Computed values

Within r²SCAN+rVV10, PbSnTe<sub>2</sub> (space group R-3m) is found to have a lowest optical vibration of 16 cm⁻¹ and a highest vibration at Γ, with the longitudinal shift of 126 cm⁻¹.